Computed values

| compound | symmetry | theory | remark | result |
|---|---|---|---|---|
| Ba2SiVS6 | P-3m1 | DFT (PBEsol) | - | volume of the unit cell 212.9 Å³; number of atoms in the cell 10; volume per atom 21.29 Å³ |
| 2H-GaS | - | revPBE+D3(BJ) | - | volume of the conventional unit cell (Z = 4) 166.2 Å³; volume per atom 20.78 Å³ |
| ZnSiO3 | R3c | hybrid DFT (HSE06) | - | conventional cell volume (hexagonal axes, 30 atoms) 250.6 Å³ |
| orthorhombic PdS₂ | Pbca, #61 | DFT-LDA | - | volume of the unit cell (12 atoms) 211.2 Å³ |
| YAlSe₃ | Pnma, #62 | DFT (r2SCAN) | - | unit cell volume 478.6 Å³; number of atoms in the cell 20; volume per atom 23.93 Å³ |
| BiAsO₄ | P2₁/c, #14 | PBE+D4 | - | volume of the unit cell (24 atoms) 331.0 Å³ |
| NaNiO₃ | P2/m, #10 | r2SCAN+U | - | cell volume (10 atoms) 126.9 Å³ |
| B1 ZnO | - | WC | - | cell volume (8 atoms) 77.67 Å³ |
| ZrMoCu6 | Pmm2 | EAM (force field) | - | unit cell volume (8 atoms) 106.7 Å³ |
| VNbCSi | R3m, #160 | MACE-MPA-0 (machine-learned potential) | - | unit cell volume (hexagonal axes) 156.8 Å³; number of atoms in the cell 12; volume per atom 13.06 Å³ |
| Sn₂Pb₂S₃Se | Cm, #8 | DFT (PBEsol) | - | conventional cell volume 404.7 Å³; number of formula units Z 2 |
| CsLiCdS₂ | P3m1, #156 | DFT (PBEsol) | - | unit cell volume 126.0 Å³; number of formula units Z 1 |
| full-Heusler Pd₂MnGe | - | DFT (r2SCAN) | - | conventional cell volume 236.8 Å³; number of formula units Z 4 |
| Hf₆AlBSb | P6̄, #174 | DFT (PBEsol) | - | cell volume V 169.9 Å³; number of atoms in the cell 9 |
| C₄H₃KO₄ | Pbcm, #57 | r2SCAN+rVV10 | - | unit-cell volume (48 atoms) 537.6 Å³ |
| ordered Mg₀.₂₅Cd₀.₂₅Zn₀.₅S | R3m, #160 | DFT-LDA | - | cell volume V (hexagonal axes, 24 atoms) 496.7 Å³ |
| Sr₃Mn₂FeO₉ | P3m1, #156 | DFT (r2SCAN) | - | unit cell volume 166.6 Å³; number of formula units Z 1 |
| LaTi2GaC | P4/mmm | hybrid DFT (HSE06) | doubtful | unit cell volume (Z = 1) 96.39 Å³; volume per atom 19.28 Å³ |
| Ni8Cd | I4/mmm | hybrid DFT (HSE06) | - | volume of the unit cell 219.4 Å³; number of formula units Z 2 |
| Ta₁₁W | Cmmm, #65 | DFT (r2SCAN) | - | volume of the unit cell 428.1 Å³; number of formula units Z 2; volume per atom 17.84 Å³ |
| Mn3Fe4Co | P2/m | MACE-MPA-0 (machine-learned potential) | - | unit cell volume (Z = 1) 91.25 Å³ |
| Ag₂Au | Immm, #71 | DFT (r2SCAN) | - | unit cell volume 104.1 Å³; number of formula units Z 2 |
| In₂MoS₂ | P3m1, #156 | DFT (PBEsol) | - | volume of the conventional unit cell 313.5 Å³; number of formula units Z 3 |
| Cu₂MgSiSe₂Te₂ | C2, #5 | DFT (PBEsol) | - | cell volume V 388.0 Å³; number of atoms in the cell 16; volume per atom 24.25 Å³ |
| Cu2ZrRuO6 | Ibca | DFT (r2SCAN) | - | unit-cell volume 903.2 Å³; number of atoms in the cell 80; volume per atom 11.29 Å³ |
| alpha-WB | I41/amd | PET-OMat-S (machine-learned potential) | - | cell volume V (Z = 8) 168.0 Å³ |
| Li₂AuAlN₂ | Pmn2₁, #31 | PET-MAD-S 1.6 (machine-learned potential) | - | volume of the unit cell 141.3 Å³; number of formula units Z 2 |
| MgCdS₂ | P4/mmm, #123 | DFT-LDA | - | unit cell volume 73.39 Å³; number of formula units Z 1; volume per atom 18.35 Å³ |
| ScInBN3 | P-3m1 | DFT (PBE) | - | volume of the unit cell 119.8 Å³; number of formula units Z 2 |
| rock-salt NbC | Fm-3m | DFT (PBEsol) | - | conventional cell volume 87.82 Å³; number of atoms in the cell 8 |
| ordered Ga₀.₂Al₀.₈As₀.₈Sb₀.₂ | I4̄m2, #119 | PET-OMat-S (machine-learned potential) | - | unit cell volume (20 atoms) 497.3 Å³ |
| Sr₂ScO₃F | P4/nmm, #129 | hybrid DFT (HSE06) | - | conventional cell volume (Z = 2) 212.2 Å³; volume per atom 15.15 Å³ |